Calculated properties

Pb5MgSe3Te3 (P3m1) | r²SCAN | volume 31 A^3/atom